compound	symmetry	method	result
hexagonal diamond (C)	-	vdW-DF2	volume of the unit cell 23.52 Å³; number of atoms in the cell 4
MoIrAl	Imma	BEEF-vdW	cell volume V 179.9 Å³; number of formula units Z 4; volume per atom 14.99 Å³
Cu₃BiS₄	Pmn2₁	PBEsol	cell volume V 313.6 Å³; number of atoms in the cell 16
ZrTiNi₂Ge₂	R3m	r2SCAN+rVV10	volume of the conventional unit cell (hexagonal axes) 281.8 Å³; number of atoms in the cell 18